[r²SCAN+rVV10 fit to orders, Monte Carlo] GdIBr in No. 186: magnetic ordering temperature from energy mapping = 313 K